At the hybrid DFT (HSE06) level, Mo on Nb's site in Nb9O21(PO4) (I-4) (site 8g at 0.11 0.22 -0.01) (remark: further charges may be stable; By its imaginary polar vibration the perfect crystal would distort at 0 K, and these numbers are for the undistorted form) shows a (+1/0) CTL above the VBM of 2.92 eV and a (+1/0) CTL below the CBM of 0.76 eV.

At the rev-vdW-DF2 level, Mg2Ga2S5 (P-3m1) shows an E_f of -1.09 eV atom⁻¹.

At the DFT (r2SCAN) level, Ta2HfSi (#63) shows a mean Bader effective charge QB of Hf of 1.30 e, a mean Bader effective charge QB of Ta of 0.20 e and a mean Bader effective charge QB of Si of -1.70 e.

According to r²SCAN+rVV10, amorphous (Nb2O5)0.5(La2O3)0.27(Al2O3)0.23 (remark: a learned potential made the glass) has an average Z*(Al) of 3.17 e, an average Z*(La) of 4.36 e, an average Z*(Nb) of 5.50 e and an average Z*(O) of -2.34 e.

According to DFT (r2SCAN), the (100) surface of Ca2PdPtSn4 (Amm2) (ending in Sn over CaPt) has an E_vac − EF of 4.14 eV.

According to HSE06 + SOC, ordered CdTe0.75Se0.25 (#160) has an intrinsic Seebeck coefficient along the a axis at 600 K of -350 μV K⁻¹, an intrinsic Seebeck coefficient along the a axis at 900 K of -272 μV K⁻¹, an intrinsic Seebeck coefficient along the c axis at 600 K of -814 μV K⁻¹ and an intrinsic Seebeck coefficient along the c axis at 900 K of -547 μV K⁻¹.

According to DFT (r2SCAN), PdTiSi (#62) has a principal component of the electric field gradient at the titanium site of -1.51 ×10²¹ V/m², an EFG asymmetry parameter η at the Ti site of 0.22, a magnitude of CQ(Ti) of 9.00 MHz, a highest-frequency Ti NQR line of 1.92 MHz, a principal component of the electric field gradient at the silicon site of 1.00 ×10²¹ V/m² and an EFG asymmetry parameter η at the Si site of 0.86.

At the r²SCAN+U level, CrOF (#14) shows a net magnetization of 0.00 μB/atom.

At the r²SCAN+rVV10 level, Co3MnMgGe (#186) shows a volume per atom of 13.1 Å³ per atom.

According to r²SCAN + SOC, hole-type charge carriers in AgSrTeF (#129) has a (S²σ/τ)_max at T = 300 K of 5.3 ×10¹⁰ W/(m K² s), a (S²σ/τ)_max at T = 600 K of 18 ×10¹⁰ W/(m K² s) and a (S²σ/τ)_max at T = 900 K of 34 ×10¹⁰ W/(m K² s).

At the r²SCAN+rVV10 with HSE06 band edges level, a V_Sn center in SnZnCuAgSe4 (#82) (remark: further charges may be stable) shows a zero-phonon energy for electron capture at a centre of charge +1 of 0.45 eV, a Franck-Condon shift dFC for capture of an electron by a center of charge +1 of 0.50 eV, a mean phonon energy of the q → q − 1 electron-capture transition with q = +1 of 9 meV, a Huang–Rhys factor (lower bound) for electron capture in the +1 charge state of 56.4 and a classical electron capture barrier ΔEb (initial charge +1) of 0.00 eV.

According to rVV10, Sn3TeSe8 (#166) (+2.25% shear strain between [11-20] and [0001]) has a min. optical phonon freq. at Γ (imag. as negative) of 45.67 1/cm.

According to DFT (r2SCAN), MgIn2GeN4 (I-42m) (at 600 K) has a median phonon MFP for thermal transport of 110 nm, a median vg of heat-carrying phonons of 3.4 km/s and a median lifetime of heat-carrying phonons of 29 ps.

At the r²SCAN with HSE06 band edges level, a F_O center in Ca3SbBO3 (#194) (in the growth that favours it most) (remark: further charges may be stable) shows a defect formation energy E^f for a mid-gap Fermi level of 1.68 eV.

At the DFT (r2SCAN) level, Al12W (#204) shows a superconducting transition temperature for μ* = 0.10 of 0.11 K and a superconducting transition temperature for μ* = 0.16 of 0.00 K.

At the DFT (r2SCAN) level, Mg8RuSn2 (Immm) shows an interband contribution to ε2 at 0.5 eV of 44, an interband contribution to ε2 at 0.75 eV of 27, an interband contribution to ε2 at 1 eV of 22, an interband contribution to ε2 at 1.25 eV of 21, an interband contribution to ε2 at 1.5 eV of 25 and an interband contribution to ε2 at 2 eV of 35.

At the linear response in r²SCAN level, Zr3Rh2IrIn3 (P-6) shows an electron-phonon mass enhancement parameter λ at the r2SCAN level of 0.71.

According to DFT-LDA, AsVO4 (#141) has an E_f of -1.99 eV atom⁻¹.

At the hybrid DFT (HSE06) level, a Pt_Si center in amorphous Si36.36N18.18O45.45 (at.%) (mean over sites) (remark: this method missed its lab check in oxides; a learned potential made the glass; HSE06 spreads holes too much in silica; only 3 of 6 sites gave a value) shows a vertical (Franck–Condon) +1 → 0 transition level above the VBM of 0.81 eV, a vertical CTL (+1 → 0) depth from the CBM of 4.64 eV, a vertical (Franck–Condon) -1 → 0 transition level above the VBM of 0.90 eV and a vertical CTL (-1 → 0) depth from the CBM of 4.55 eV.

At the MACE-MPA-0 (machine-learned potential) level, Cu3Rh (#187) shows an arithmetic mean of the Voigt and Reuss shear moduli of 56.18 GPa, a Young's modulus E in the Hill approximation of 149.7 GPa, a C11 of 238.4 GPa, a C12 of 132.6 GPa, a C13 of 87.60 GPa and a C33 of 250.7 GPa.

According to r²SCAN+U, a V_O^{0} center in magnesium manganite (#141) (O-rich) has a total moment difference (final − initial) of 0.0 μB.

At the DFT (r2SCAN) level, TlCs4Cl5 (#79) (-2.4% uniaxial strain along [100]) shows a static εr of 7.8.

According to r²SCAN+rVV10, KRb5Cl6 (#12) has an energy above hull (E_hull) of 7 meV/atom, an E_coh per atom of 3.35 eV atom⁻¹ and a ρ_calc of 2.74 g/cm3.

At the r²SCAN+U level, VZnTlF6 (#74) shows a mean Bader effective charge QB of Tl of 0.92 e, a mean Bader effective charge QB of Zn of 1.54 e, a mean Bader effective charge QB of V of 2.13 e and a mean Bader effective charge QB of F of -0.76 e.

At the PET-MAD-S 1.6 (machine-learned potential) level, CuAuIn4 (#97) shows an E_f of -0.09 eV atom⁻¹.

At the DFT (PBEsol) level, Sc2Ge2O5 (#164) shows an average electron effective mass of 0.57 mₑ.

At the DFT (r2SCAN) level, Cu2H3F6 (#15) shows a magnetisation μ0M of 0.091 T.

At the r²SCAN + SOC level, conduction-band electrons in anti-K2NiF4-type Ba4Sb2O (remark: The undoped crystal's own electrons and holes change the coefficient by 10 μV/K or more up to 10¹⁸ per cm³ at 900 K, and the second set's often at heavier doping and lower temperature too. Those values hang on the gap, and on giving electrons and holes the same relaxation time. r2SCAN usually makes a gap too narrow. HSE06 gives these bands a gap of 0.95 eV) shows a (S²σ/τ)_max at T = 300 K of 2.7 ×10¹⁰ W/(m K² s).

According to HSE06 + SOC, InAsSe3 (#36) has an undoped Seebeck coefficient α at 600 K (scattering rate ∝ DOS) of -832 μV K⁻¹ and an undoped Seebeck coefficient α at 900 K (scattering rate ∝ DOS) of -554 μV K⁻¹.

At the DFT (r2SCAN) level, TaPrNaKO5 (#129) (at 300 K) shows a lattice contribution to the thermal conductivity parallel to a of 3.1 W/mK, a lattice thermal conductivity along the b axis of 3.1 W/mK and a lattice thermal conductivity along [001] of 2.0 W/mK.

According to DFT (r2SCAN), Pd5Pt4Si4 (I4/m) has an average QTAIM atomic volume of Pd of 15.6 Å3, an average QTAIM atomic volume of Pt of 17.9 Å3 and an average QTAIM atomic volume of Si of 9.6 Å3.

According to r²SCAN with HSE06 band edges, the ZrO2–Ti3Al interface (remark: a learned potential made the glass; doubtful) has a barrier height ΦBp of 4.167 eV.